r2SCAN meta-GGA run on fluorite-type NiSi2 finished: cell volume V = 157.3 Å³, number of atoms in the cell = 12
HSEsol run on Mn4TlAl [Cmmm] finished: cell volume V (Z = 2) = 148.1 Å³, volume per atom = 12.35 Å³
r2SCAN meta-GGA run on TlYI4 [P-1] finished: cell volume V (Z = 4) = 1115 Å³, volume per atom = 46.46 Å³
PBE+D3(BJ) run on InGa5Te6 [Cm] finished: cell volume V = 732.9 Å³, number of formula units Z = 2
r2SCAN meta-GGA run on YRu2P2 [I4/mmm] finished: cell volume V (Z = 2) = 155.5 Å³
r2SCAN+rVV10 run on YRhOsS5 [C2/m] finished: cell volume V (Z = 4) = 567.4 Å³
GGA-PBEsol run on CdBe2N2 [P-3m1] finished: cell volume V = 44.31 Å³, number of atoms in the cell = 5
MACE-MPA-0 (machine-learned potential) run on KNa2AuO2 [Imm2] finished: cell volume V = 255.3 Å³, number of atoms in the cell = 12, volume per atom = 21.28 Å³